First-principles data

At the r²SCAN+D3(BJ) level, 3R-Nb2CS2 shows a cell volume V (hexagonal axes, 15 atoms) of 236.7 Å³.
At the PBEsol level, Eu2Zn4SiGe3 (space group Amm2) shows a cell volume V of 369.7 Å³ and a number of atoms in the cell of 20.
At the PBEsol level, beta-SrSi2 (space group I41/amd) shows a cell volume V of 265.0 Å³ and a number of formula units Z of 4.
According to r²SCAN, Yb2NiH6 (space group I4/mmm) has a cell volume V (18 atoms) of 164.3 Å³.
According to PET-OMat-S+D3(BJ) (machine-learned potential), ordered Ga0.8Al0.2As (space group I-4) has a cell volume V of 458.4 Å³ and a number of atoms in the cell of 20.
At the r²SCAN level, Ca2Pt3O8 (space group R-3m) shows a cell volume V (hexagonal axes, 39 atoms) of 515.6 Å³.
According to PET-OMAD-S (machine-learned potential), InGaTeSe (space group Ima2) has a cell volume V of 427.1 Å³, a number of atoms in the cell of 16 and a volume per atom of 26.70 Å³.
At the rigid-ion Morse (force field) level, Ba2TiSnO6 (space group P4/mmm) shows a cell volume V of 134.2 Å³ and a number of formula units Z of 1.